TaNbAg (space group #129) by PBEsol+DMFT → γel 4.509 mJ/(mol K²)
Sc₃Se₅ (space group #2) by PET-MAD, harmonic, at constant volume, on a structure that the potential relaxed and DFT didn't → constant-volume heat capacity CV at 298 K (MLIP, harmonic approximation) 188.8 J/(mol K)
titanium diantimonide (TiSb2) (space group #12) by r2SCAN meta-GGA → ΔE_hull 64 meV per atom, cohesive energy 3.61 eV/atom, N(EF) 0.73 per eV per atom, unrenormalized Sommerfeld coefficient γ0 5.13 mJ/(mol K²), crystal density 7.06 g cm⁻³, energy of formation including the spin-orbit interaction -0.352 eV/atom
eta-carbide Mo₆Ni₆C by r2SCAN meta-GGA → ΔE_hull 0.0 meV per atom, cohesive energy 5.41 eV/atom, N(EF) 0.97 per eV per atom, unrenormalized Sommerfeld coefficient γ0 29.8 mJ/(mol K²), crystal density 9.84 g cm⁻³
NiPd5 (space group P-62m) by r2SCAN meta-GGA → ΔE_hull 52 meV per atom, cohesive energy 4.15 eV/atom, N(EF) 0.98 per eV per atom, unrenormalized Sommerfeld coefficient γ0 13.92 mJ/(mol K²), crystal density 11.28 g cm⁻³
RuRh2Pd (space group R-3m) by r2SCAN meta-GGA → ΔE_hull 28 meV per atom, cohesive energy 5.30 eV/atom, N(EF) 0.94 per eV per atom, unrenormalized Sommerfeld coefficient γ0 8.88 mJ/(mol K²), crystal density 12.3 g cm⁻³
Bi₂OsO₆ (space group #2) by r2SCAN meta-GGA → ΔE_hull 0.0 meV per atom, cohesive energy 4.54 eV/atom, N(EF) 0.23 per eV per atom, unrenormalized Sommerfeld coefficient γ0 4.77 mJ/(mol K²), crystal density 9.96 g cm⁻³, energy of formation including the spin-orbit interaction -1.139 eV/atom
Nb3ZnC2 (space group P63/mmc) by r2SCAN meta-GGA → ΔE_hull 74 meV per atom, cohesive energy 6.52 eV/atom, N(EF) 0.37 per eV per atom, unrenormalized Sommerfeld coefficient γ0 5.22 mJ/(mol K²), crystal density 7.56 g cm⁻³
TaMn (space group #221) by PET-OMAD-S (machine-learned potential) → average linear CTE at room temperature 7.502 ppm/°C, Grüneisen γ(300 K) 1.921, heat capacity at constant pressure (300 K) 46.68 J/(mol K), absolute entropy at 298.15 K 58.94 J/(mol K)
BaCo₂Ge₂ (space group #139) by PBEsol+DMFT → γel 5.230 mJ/(mol K²)
PdPtAuZn (space group #99) by r2SCAN meta-GGA → ΔE_hull 25 meV per atom, cohesive energy 4.02 eV/atom, N(EF) 0.30 per eV per atom, unrenormalized Sommerfeld coefficient γ0 2.88 mJ/(mol K²), crystal density 15.46 g cm⁻³, energy of formation including the spin-orbit interaction -0.341 eV/atom
Fe₅Si₇ (space group #107), -3% biaxial strain in the (001) plane by PBEsol+DMFT → γel 47.48 mJ/(mol K²)